## Au2Cu2SnBi in Cmmm
PET-OMat-S (machine-learned potential) results
cell volume V (Z = 4): 472.4 Å³
volume per atom: 19.68 Å³